Task: estimate the MACE-MPA-0 (machine-learned potential) result for MnAl [Pm-3m] ((110) biaxial strain, ε = +0.8%).
Answer: wavenumber of the lowest-lying optical phonon at the Brillouin zone centre (negative if imaginary) 255.1 cm-1

Task: estimate the r2SCAN result for TiIrCu [Cmcm].
Answer: theoretical electronic band gap 0.0 eV

Task: estimate the r2SCAN result for PdSi on Si(001), with segregated S.
Answer: energy per unit interface area 0.88 J/m2

Task: estimate the r2SCAN result for HoAuGe [P6₃mc].
Answer: shear modulus 51.0 GPa, tensile modulus 132 GPa, negative ratio of transverse to axial strain 0.29, calculated density 11.7 g/cc, bulk modulus (K) 102 GPa and universal elastic anisotropy (A_U) 0.26